Crystal, Space group, Method, Remark, B/G, v_l [km/s], Transverse speed of sound [km/s], Debye-averaged speed of sound [km/s], Debye temperature θ_D [K], "κ_ph,min [W/(m K)]"
Sr2YFeO5, "Cmc21, #36", r²SCAN+U, -, 1.76, 5.79, 3.29, 3.66, 448, 1.2
Mg3Cu8In, "P3m1, #156", DFT (r2SCAN), "metallic, and in good metals electrons carry most of the heat", 2.84, 4.84, 2.37, 2.66, 328, 0.91